Calculated properties

Crystal  Space group  Functional  Splitting between the top valence band and the next same-spin band [eV]
Gd1 Ge1 O1 P1  R-3m  r2SCAN+rVV10  1.43